First-principles data

We ran r2SCAN meta-GGA on hexagonal Ti3MnRh2Al3 (P-62m) and found that its electron occupation of the 3d subshell per titanium atom is 2.9, its centroid of the occupied Ti 3d PDOS (EF = 0) is -2.04 eV, its electron occupation of the 3d subshell per manganese atom is 6.0, its centroid of the occupied Mn 3d PDOS (EF = 0) is -1.75 eV, its electron occupation of the 4d subshell per rhodium atom is 8.4 and its centroid of the occupied Rh 4d PDOS (EF = 0) is -3.10 eV.
We ran r2SCAN+rVV10 on melt-quenched amorphous Ge47Te36Se17 (at.%) (remark: a learned potential made the glass; its conductivities tend to be high) and found that its k_min(300 K) in the Cahill-Pohl model is 0.31 W/mK, its high-T Cahill-Watson-Pohl minimum thermal conductivity is 0.32 W/mK, its speed of sound (longitudinal) is 2.57 km s⁻¹ and its shear-wave velocity VS is 1.43 km s⁻¹.